DFT results

LiCaMnF6 (C2/c, #15) by r²SCAN+U -> Li-site V_zz -0.082 ×10²¹ V/m², (V_xx − V_yy)/V_zz at the Li site 0.31, absolute value of eQV_zz/h at the lithium nucleus 0.079 MHz, highest NQR transition frequency for Li 0.040 MHz, Ca-site V_zz 2.24 ×10²¹ V/m², (V_xx − V_yy)/V_zz at the Ca site 0.48
Na2YPuO6 (R3, #146) by r²SCAN+U -> Y-site V_zz 1.20 ×10²¹ V/m², (V_xx − V_yy)/V_zz at the Y site 0.00
BaCu3Ga2 (Cmcm, #63) by r²SCAN -> Ba-site V_zz -9.84 ×10²¹ V/m², (V_xx − V_yy)/V_zz at the Ba site 0.25, absolute value of eQV_zz/h at the barium nucleus 56.1 MHz, highest NQR transition frequency for Ba 28.4 MHz, Ga-site V_zz 3.52 ×10²¹ V/m², (V_xx − V_yy)/V_zz at the Ga site 0.90
K3HBr2 (P-3m1, #164) by r²SCAN+rVV10 -> H-site V_zz -0.027 ×10²¹ V/m², (V_xx − V_yy)/V_zz at the H site 0.00, absolute value of eQV_zz/h at the hydrogen nucleus 0.0019 MHz, highest NQR transition frequency for H 0.0014 MHz, Br-site V_zz 2.39 ×10²¹ V/m², (V_xx − V_yy)/V_zz at the Br site 0.00
LiVN2 (Pna21) by r²SCAN -> Li-site V_zz -0.05 ×10²¹ V/m², (V_xx − V_yy)/V_zz at the Li site 0.63, absolute value of eQV_zz/h at the lithium nucleus 0.049 MHz, highest NQR transition frequency for Li 0.026 MHz, V-site V_zz -1.85 ×10²¹ V/m², (V_xx − V_yy)/V_zz at the V site 0.85
C13H13OP (Pc, #7) by r²SCAN+rVV10 -> P-site V_zz -1.13 ×10²¹ V/m², (V_xx − V_yy)/V_zz at the P site 0.79, O-site V_zz 8.49 ×10²¹ V/m², (V_xx − V_yy)/V_zz at the O site 0.07, absolute value of eQV_zz/h at the oxygen nucleus 5.25 MHz, highest NQR transition frequency for O 1.57 MHz
Mg4Ru5P2 (Pbam, #55) by r²SCAN -> P-site V_zz 2.80 ×10²¹ V/m², (V_xx − V_yy)/V_zz at the P site 0.01
Na3La2YS6 (C2/m, #12) by r²SCAN -> La-site V_zz 5.32 ×10²¹ V/m², (V_xx − V_yy)/V_zz at the La site 0.08, absolute value of eQV_zz/h at the lanthanum nucleus 26.5 MHz, highest NQR transition frequency for La 5.68 MHz, Y-site V_zz 1.24 ×10²¹ V/m², (V_xx − V_yy)/V_zz at the Y site 0.38